We ran PET-OMat-S (machine-learned potential) on Ta₄Nb₂C₃ [#156] and found that its cell volume V is 126.6 Å³ and its number of formula units Z is 1.
We ran HSEsol on MgCd₂ZnTe₄ [#82] and found that its unit cell volume (16 atoms) is 514.7 Å³.
When Cs2PbBrI3 [Immm] is calculated with PET-MAD-S 1.6 (machine-learned potential), the cell volume is 723.8 Å³, the number of formula units Z is 2 and the volume per atom is 51.70 Å³.
When Al₃Pt [#221] is calculated with HSEsol, the conventional cell volume is 58.68 Å³ and the number of atoms in the cell is 4.
We ran GGA-PBEsol on Cd₃Zn₂Se₃TeS [#8] and found that its unit cell volume (20 atoms) is 520.6 Å³.
When YNiCuZn [#160] is calculated with BEEF-vdW, the volume of the unit cell (hexagonal axes, Z = 3) is 208.9 Å³.
We ran r2SCAN meta-GGA on BaRu2O6 [P-31m] and found that its cell volume (9 atoms) is 134.4 Å³.
When GaAl₂As₃ [#20] is calculated with WC, the unit-cell volume (24 atoms) is 558.3 Å³.
We ran r2SCAN+rVV10 on TlIBr₅ [#2] and found that its unit cell volume is 544.7 Å³ and its number of formula units Z is 2.
When hP12-tungsten diboride is calculated with HSE06 hybrid DFT, the volume of the unit cell is 108.7 Å³ and the number of atoms in the cell is 12.
We ran GGA-PBEsol on Ga₂Al₂N₃P [#160] and found that its volume of the conventional unit cell (hexagonal axes) is 307.3 Å³ and its number of formula units Z is 3.
We ran SevenNet-l3i5 (machine-learned potential) on Rb₂ZnPtCl₆ [#164] and found that its cell volume V (Z = 1) is 268.7 Å³.
When Au2Al2SeTe3 [C2] is calculated with SevenNet-0 (machine-learned potential), the conventional cell volume is 473.5 Å³ and the number of atoms in the cell is 16.
We ran r2SCAN meta-GGA on Ba₂RuZn₃As₄ [#12] and found that its volume of the conventional unit cell is 904.8 Å³ and its number of atoms in the cell is 40.
When TiPdSi2 [Pmn21] is calculated with GGA-PBEsol, the cell volume V is 112.9 Å³, the number of atoms in the cell is 8 and the volume per atom is 14.11 Å³.
We ran GGA-PBEsol on Cs₂Au₂Zr₂PN₃ [#42] and found that its cell volume is 1050 Å³ and its number of formula units Z is 4.
When Ca2HgGa [Pmc21] is calculated with revTPSS, the cell volume (Z = 2) is 212.7 Å³.
When Ca2Pt7InP3 [I-4m2] is calculated with r2SCAN meta-GGA, the unit cell volume (26 atoms) is 445.9 Å³.
When elemental nitrogen (N) [#20] is calculated with rev-vdW-DF2 (remark: doubtful: two programs disagree under rev-vdW-DF2), the volume of the conventional unit cell (8 atoms) is 165.0 Å³.
When hexagonal mercury oxide is calculated with r2SCAN meta-GGA, the unit cell volume is 100.7 Å³ and the number of atoms in the cell is 6.
When HgZnF₅ [#15] is calculated with r2SCAN meta-GGA, the conventional cell volume (Z = 4) is 395.1 Å³.
When Th₅Fe₄OsC₅H₅ [#84] is calculated with r2SCAN meta-GGA, the unit-cell volume is 530.8 Å³ and the number of atoms in the cell is 40.
We ran r2SCAN meta-GGA on orthorhombic NiGe [Pnma] and found that its volume of the conventional unit cell (Z = 4) is 106.3 Å³ and its volume per atom is 13.29 Å³.
When Ta₅Mn₃ [#123] is calculated with vdW-DF3-opt1, the volume of the unit cell is 119.4 Å³ and the number of formula units Z is 1.